Computed values

CaMgS2 in P4/mmm / HSE06 hybrid DFT / volume of the unit cell (4 atoms) 82.15 Å³
KLaO2 in R-3m / r2SCAN meta-GGA / volume of the unit cell (hexagonal axes, 12 atoms) 222.8 Å³
Mn5Si3-type Zr5Si3 in P63/mcm / revTPSS / volume of the unit cell 303.0 Å³ / number of formula units Z 2 / volume per atom 18.94 Å³
Ca2CuS3 in Immm / HSE12 / volume of the unit cell (Z = 2) 251.9 Å³
HfNbPt2Ge2 in Pmn21 / MACE-MPA-0 (machine-learned potential) / volume of the unit cell (12 atoms) 197.8 Å³
In3AlSbP2As in Ima2 / HSE06 hybrid DFT / volume of the unit cell 866.4 Å³ / number of formula units Z 4
ZnCdO2 in P4/mmm / r2SCAN meta-GGA / volume of the unit cell 46.27 Å³ / number of formula units Z 1
chalcopyrite magnesium silicon arsenide / HSE06 hybrid DFT / volume of the unit cell 374.7 Å³ / number of atoms in the cell 16
PdGa in P213 / r2SCAN meta-GGA / volume of the unit cell 118.1 Å³ / number of atoms in the cell 8 / volume per atom 14.76 Å³
Nowotny chimney-ladder Mn15Si26 / revPBE+D3 / volume of the unit cell 1865 Å³ / number of atoms in the cell 164 / volume per atom 11.37 Å³
ordered Hg0.25Cd0.75Te in Pmn21 / r2SCAN+rVV10 / volume of the unit cell (16 atoms) 555.4 Å³ / volume per atom 34.71 Å³
La3AgO5 in R3m / r2SCAN meta-GGA / volume of the unit cell (hexagonal axes, 27 atoms) 487.4 Å³
NbMoVCrC2 in P4mm / DFT (PBEsol) / volume of the unit cell (6 atoms) 67.65 Å³ / volume per atom 11.27 Å³
tetragonal arsenic(V) oxide / r2SCAN meta-GGA / volume of the unit cell (28 atoms) 344.4 Å³ / volume per atom 12.30 Å³
RuW3Ni2Cu2Al8 in Fmmm / r2SCAN meta-GGA / volume of the unit cell (64 atoms) 871.5 Å³ / volume per atom 13.62 Å³
Rh3Cu7 in C2/m / PET-OMat-S (machine-learned potential) / volume of the unit cell 252.4 Å³ / number of formula units Z 2 / volume per atom 12.62 Å³